First-principles data

Task: estimate the DFT-PBEsol result for cubic Pb3Ca [No. 221].
Answer: mean linear thermal expansion coefficient at 300 K 20.45 10⁻⁶/K, mean Grüneisen parameter at 300 K 1.900, heat capacity at constant pressure at 300 K 102.72 J/(mol K) and entropy at 298.15 K 208.44 J/(mol K)

Q: What does PET-OMAD-S (machine-learned potential) give for NiCuSb2 [P-3m1]?
A: The entropy at 298.15 K is 152.32 J/(mol K).